DFT results

We ran r²SCAN+D4 on C10H8N6 (P21/c, No. 14) and found that its mean electron effective mass is 3.21 electron masses. When WRh2Zn (P4/mmm, No. 123) is calculated with DFT (r2SCAN), the shear modulus is 120 GPa, the Young's modulus is 309 GPa, the Poisson ratio is 0.29, the density is 13.5 g/cm³, the hydrostatic bulk modulus is 239 GPa and the universal anisotropy index is 0.51.